Calculations on the 121Sb Mössbauer spectrum of SrRhPdSnSb (P4/nmm) with DFT-r2SCAN yield an antimony isomer shift referenced to InSb of 1.38 mm/s, a Mössbauer quadrupole coupling of antimony of -0.27 mm/s, an electric field gradient Vzz at Sb of 0.62 ×10²¹ V/m² and an EFG asymmetry parameter η at the Sb site of 0.00.